{"compound": "scandium indium nitride Sc₄InN₅", "space_group": "I4/mmm", "method": "DFT (r2SCAN)", "net magnetic moment per f.u. [Bohr magnetons]": 0.00}
{"compound": "lithium praseodymium antimonide LiPrSb₂", "space_group": "P4/nmm", "method": "r2SCAN+rVV10", "remark": "4f moments left out", "total magnetic moment per formula unit [μB]": 0.00}
{"compound": "TiAu12", "space_group": "Im-3", "method": "DFT (r2SCAN)", "magnetic moment per formula unit [μB]": 0.00}
{"compound": "Li-Mn-Bi compound LiMnBi₂", "space_group": "P4/nmm", "method": "PW91", "remark": "not the ground state", "magnetic moment [μB/formula unit]": 3.18}